DFT results

Sc2ZnAl (Pmma) | GGA-PBEsol | unit-cell volume (8 atoms): 147.1 Å³ | volume per atom: 18.39 Å³
chalcopyrite ZnSiAs2 (I-42d) | PBEsol+D3(BJ) | unit-cell volume: 332.1 Å³ | number of atoms in the cell: 16
HgZn2SeTe2 (I-4m2) | PET-OMat-S+D3(BJ) (machine-learned potential) | unit-cell volume (Z = 2): 340.7 Å³
MgZnSe2 (P3m1) | GGA-PBEsol | unit-cell volume: 97.03 Å³ | number of formula units Z: 1